Simulation summary

| compound | symmetry | system | theory | result |
|---|---|---|---|---|
| ZrAuCuIn | F4̄3m | lattice fixed to that of ZrRhCuIn | r²SCAN | density of states within about 0.2 eV of the Fermi level 0.336 states/eV per atom; mean Fermi velocity 6.697 10⁵ m/s |
| cubic perovskite SrNbO₃ | - | ε_biax = +1% in the (001) plane | optB88-vdW | density of states within about 0.2 eV of the Fermi level 0.251 states/eV per atom |
| HfPdNiGa | F4̄3m | - | GGA-PBEsol | density of states within about 0.2 eV of the Fermi level 0.635 states/eV per atom; mean Fermi velocity 3.991 10⁵ m/s; Drude plasma energy (mean over directions) 4.399 eV; resistivity times mean free path, ρλ (mean over directions) 10.88 10⁻¹⁶ Ω m² |
| Ni₄Sn₃Bi | Cm | - | r²SCAN | density of states within about 0.2 eV of the Fermi level 0.475 states/eV per atom |
| TaZrCrMo₃ | R3m | lattice fixed to that of HfZrCrMo₃ | GGA-PBEsol | density of states within about 0.2 eV of the Fermi level 0.683 states/eV per atom |
| Ru₃Co | Immm | lattice fixed to that of Fe₃Co | r²SCAN | density of states within about 0.2 eV of the Fermi level 0.971 states/eV per atom; mean Fermi velocity 3.676 10⁵ m/s; spin polarisation near the Fermi level 0.40 %; largest spin moment on one atom 1.891 μB |
| Mn₃FeNi₂ | P4/mmm | under biaxial strain of +3% in the (110) plane, other dimensions fixed | GGA-PBEsol | density of states within about 0.2 eV of the Fermi level 0.875 states/eV per atom; spin polarisation near the Fermi level 9.85 %; largest spin moment on one atom 3.519 μB; energy relative to the unstrained cell 24.93 meV/atom; mean in-plane stress, positive in tension 11.07 GPa |
| Ti₅MoCu₂ | I4/mmm | (100) surface plane, 11.1 Å thick | HSE | density of states within about 0.2 eV of the Fermi level 0.990 states/eV per atom |
| MgPt₅Pd₂ | I4/mmm | - | HSE12 | density of states within about 0.2 eV of the Fermi level 0.604 states/eV per atom |
| Hf₂In₅ | P4/mbm | (100) surface plane, 15.3 Å thick | GGA-PBEsol | density of states within about 0.2 eV of the Fermi level 0.731 states/eV per atom |
| HfTi₄N₅ | I4/mmm | - | LDA+SOC | density of states within about 0.2 eV of the Fermi level 0.423 states/eV per atom |
| Fe₂Pd₈Al | C2/m | (100) surface plane, 13.2 Å thick | HSE | density of states within about 0.2 eV of the Fermi level 0.295 states/eV per atom; spin polarisation near the Fermi level -25.58 %; largest spin moment on one atom 3.784 μB |
| Cu5InAl4 | P4/mmm | - | GGA-PBEsol | density of states within about 0.2 eV of the Fermi level 0.285 states/eV per atom |
| MnP-type vanadium monosulfide | - | (110) surface plane, 8.3 Å thick | vdW-DF-cx | density of states within about 0.2 eV of the Fermi level 0.797 states/eV per atom |
| CaMg₂Au₃ | P4/mmm | - | HSE | density of states within about 0.2 eV of the Fermi level 0.287 states/eV per atom |
| TaRh | Pmma | - | HSE | density of states within about 0.2 eV of the Fermi level 0.607 states/eV per atom; mean Fermi velocity 5.385 10⁵ m/s |